GaInNb₆ (space group Pm3̄, No. 200) | PET-MAD-S 1.6 (machine-learned potential) | arithmetic mean of the Voigt and Reuss shear moduli: 52.05 GPa | VRH Young's modulus: 139.9 GPa | highest Γ-point phonon frequency of the simulation cell: 211.8 1/cm | Nb₃In–Nb₃Ga mixing energy (Pm3̄n endmembers as reference): 6.722 meV/atom | Poisson's ratio (Voigt–Reuss–Hill average): 0.344 | v_L (polycrystal): 5.066 km s⁻¹
ZrCo5 (space group F-43m) | EAM (force field) | arithmetic mean of the Voigt and Reuss shear moduli: 64.21 GPa | VRH Young's modulus: 172.3 GPa | elastic stiffness c11: 245.2 GPa | elastic stiffness c12: 149.3 GPa | elastic stiffness c44: 78.04 GPa | Poisson's ratio (Voigt–Reuss–Hill average): 0.342
PtRuW₂ (space group Pmmm, No. 47) | MACE-MPA-0 (machine-learned potential) | arithmetic mean of the Voigt and Reuss shear moduli: 152.5 GPa | VRH Young's modulus: 392.4 GPa | Poisson's ratio (Voigt–Reuss–Hill average): 0.286 | v_L (polycrystal): 5.327 km s⁻¹ | polycrystalline shear wave velocity: 2.915 km s⁻¹ | Debye temperature Θ_D from the average sound velocity: 389.4 K
Ga₆InSb₇ (space group R3m, No. 160) | MACE-MPA-0 (machine-learned potential) | arithmetic mean of the Voigt and Reuss shear moduli: 23.72 GPa | VRH Young's modulus: 60.98 GPa | elastic stiffness c11: 85.15 GPa | elastic stiffness c12: 30.74 GPa | elastic stiffness c13: 25.23 GPa | elastic stiffness c33: 93.35 GPa
stannite Cu2ZnGeSe4 (space group I-42m) | GGA-PBEsol | arithmetic mean of the Voigt and Reuss shear moduli: 28.46 GPa | VRH Young's modulus: 75.14 GPa | elastic stiffness c11: 93.14 GPa | elastic stiffness c12: 57.14 GPa | elastic stiffness c13: 58.27 GPa | elastic stiffness c33: 92.54 GPa
InCdTiCl6 (space group P312) | SevenNet-l3i5 (machine-learned potential) | arithmetic mean of the Voigt and Reuss shear moduli: 5.46 GPa | VRH Young's modulus: 14.77 GPa | elastic stiffness c11: 32.11 GPa | elastic stiffness c12: 19.11 GPa | elastic stiffness c13: 10.75 GPa | elastic stiffness c33: 16.95 GPa
Ga₃RhY₃Si₂ (space group P6̄2m, No. 189) | SevenNet-0 (machine-learned potential) | arithmetic mean of the Voigt and Reuss shear moduli: 22.96 GPa | VRH Young's modulus: 63.26 GPa | elastic stiffness c11: 98.86 GPa | elastic stiffness c12: 74.60 GPa | elastic stiffness c13: 72.67 GPa | elastic stiffness c33: 150.8 GPa
Ru4Ni5 (space group I4/mmm) | SevenNet-l3i5 (machine-learned potential) | arithmetic mean of the Voigt and Reuss shear moduli: 69.90 GPa | VRH Young's modulus: 188.2 GPa | elastic stiffness c11: 347.1 GPa | elastic stiffness c12: 93.86 GPa | elastic stiffness c13: 174.4 GPa | elastic stiffness c33: 257.1 GPa
C₇H₅I₂NO₂ (space group P1̄, No. 2) | rVV10 | arithmetic mean of the Voigt and Reuss shear moduli: 5.83 GPa | VRH Young's modulus: 15.49 GPa | Poisson's ratio (Voigt–Reuss–Hill average): 0.328
Mg3Sc2Fe (space group P4/mmm) | MACE-MPA-0 (machine-learned potential) | arithmetic mean of the Voigt and Reuss shear moduli: 30.26 GPa | VRH Young's modulus: 76.19 GPa | elastic stiffness c11: 117.5 GPa | elastic stiffness c12: 16.38 GPa | elastic stiffness c13: 36.87 GPa | elastic stiffness c33: 66.45 GPa
In₃Hg₂CdSb₃S₃ (space group Cm, No. 8) | PET-OMAD-S+D3(BJ) (machine-learned potential) | arithmetic mean of the Voigt and Reuss shear moduli: 14.93 GPa | VRH Young's modulus: 40.64 GPa | highest Γ-point phonon frequency of the simulation cell: 294.6 1/cm | CdInSbS–HgInSbS mixing energy (R3m endmembers as reference): -0.169 meV/atom | Poisson's ratio (Voigt–Reuss–Hill average): 0.361 | v_L (polycrystal): 3.301 km s⁻¹
MoLaN₂ (space group R3̄m, No. 166) | MACE-MPA-0 (machine-learned potential) | arithmetic mean of the Voigt and Reuss shear moduli: 83.68 GPa | VRH Young's modulus: 220.4 GPa | elastic stiffness c11: 297.2 GPa | elastic stiffness c12: 137.6 GPa | elastic stiffness c13: 164.1 GPa | elastic stiffness c33: 280.0 GPa
Mo₂Ba₆N₆O (space group R3̄, No. 148) | PET-OMat-S (machine-learned potential) | arithmetic mean of the Voigt and Reuss shear moduli: 25.94 GPa | VRH Young's modulus: 67.06 GPa | elastic stiffness c11: 102.2 GPa | elastic stiffness c12: 38.73 GPa | elastic stiffness c13: 36.51 GPa | elastic stiffness c33: 67.45 GPa
InNaSe₂ (space group I4̄2d, No. 122) | GGA-PBEsol | arithmetic mean of the Voigt and Reuss shear moduli: 6.88 GPa | VRH Young's modulus: 18.84 GPa | elastic stiffness c11: 48.62 GPa | elastic stiffness c12: 24.50 GPa | elastic stiffness c13: 24.15 GPa
PdCeSb (space group P6₃/mmc, No. 194) | PET-OMat-S (machine-learned potential) | arithmetic mean of the Voigt and Reuss shear moduli: 30.40 GPa | VRH Young's modulus: 79.92 GPa | elastic stiffness c11: 141.4 GPa | elastic stiffness c12: 81.76 GPa | elastic stiffness c13: 44.76 GPa | elastic stiffness c33: 75.17 GPa
AlSr₂GeP (space group P2₁/m, No. 11) | GGA-PBEsol | arithmetic mean of the Voigt and Reuss shear moduli: 24.34 GPa | VRH Young's modulus: 62.14 GPa | Poisson's ratio (Voigt–Reuss–Hill average): 0.276 | v_L (polycrystal): 4.509 km s⁻¹ | polycrystalline shear wave velocity: 2.507 km s⁻¹ | Debye temperature Θ_D from the average sound velocity: 279.8 K
CdPbOCl₂ (space group P2₁/c, No. 14) | GGA-PBEsol | arithmetic mean of the Voigt and Reuss shear moduli: 12.52 GPa | VRH Young's modulus: 32.70 GPa | Poisson's ratio (Voigt–Reuss–Hill average): 0.306 | v_L (polycrystal): 2.720 km s⁻¹ | polycrystalline shear wave velocity: 1.439 km s⁻¹
AgAu₂Mg₃ (space group P4/mmm, No. 123) | SevenNet-l3i5 (machine-learned potential) | arithmetic mean of the Voigt and Reuss shear moduli: 10.40 GPa | VRH Young's modulus: 29.84 GPa | elastic stiffness c11: 83.09 GPa | elastic stiffness c12: 75.39 GPa | elastic stiffness c13: 73.78 GPa | elastic stiffness c33: 77.48 GPa
HfGe₂TiO₈ (space group Cmm2, No. 35) | r2SCAN meta-GGA | arithmetic mean of the Voigt and Reuss shear moduli: 125.7 GPa | VRH Young's modulus: 320.5 GPa | Poisson's ratio (Voigt–Reuss–Hill average): 0.275 | v_L (polycrystal): 7.796 km s⁻¹ | polycrystalline shear wave velocity: 4.346 km s⁻¹
AlCd₂CuTe₄ (space group I4̄2m, No. 121) | r2SCAN meta-GGA | arithmetic mean of the Voigt and Reuss shear moduli: 19.14 GPa | VRH Young's modulus: 50.61 GPa | elastic stiffness c11: 62.95 GPa | elastic stiffness c12: 38.41 GPa | elastic stiffness c13: 39.79 GPa
HfSSe (space group Pnma) | GGA-PBEsol | arithmetic mean of the Voigt and Reuss shear moduli: 37.83 GPa | VRH Young's modulus: 98.61 GPa | Poisson's ratio (Voigt–Reuss–Hill average): 0.303 | v_L (polycrystal): 4.145 km s⁻¹ | polycrystalline shear wave velocity: 2.203 km s⁻¹
Al₄Co₆VMn (space group I4/mmm, No. 139) | PET-OMat-S (machine-learned potential) | arithmetic mean of the Voigt and Reuss shear moduli: 98.04 GPa | VRH Young's modulus: 247.7 GPa | highest Γ-point phonon frequency of the simulation cell: 371.3 1/cm | MnCo₃Al₂–VCo₃Al₂ mixing energy (P4/mmm endmembers as reference): -19.58 meV/atom | Poisson's ratio (Voigt–Reuss–Hill average): 0.263 | v_L (polycrystal): 6.751 km s⁻¹
Zn₃MgSr₄Ge₄ (space group Imm2, No. 44) | SevenNet-0 (machine-learned potential) | arithmetic mean of the Voigt and Reuss shear moduli: 12.89 GPa | VRH Young's modulus: 34.54 GPa | Poisson's ratio (Voigt–Reuss–Hill average): 0.339 | v_L (polycrystal): 3.399 km s⁻¹ | polycrystalline shear wave velocity: 1.676 km s⁻¹ | Debye temperature Θ_D from the average sound velocity: 189.2 K
Ga₂Ge₂O₇ (space group C2/m, No. 12) | SevenNet-0 (machine-learned potential) | arithmetic mean of the Voigt and Reuss shear moduli: 46.13 GPa | VRH Young's modulus: 125.6 GPa | Poisson's ratio (Voigt–Reuss–Hill average): 0.362 | v_L (polycrystal): 6.456 km s⁻¹ | polycrystalline shear wave velocity: 3.004 km s⁻¹ | Debye temperature Θ_D from the average sound velocity: 443.4 K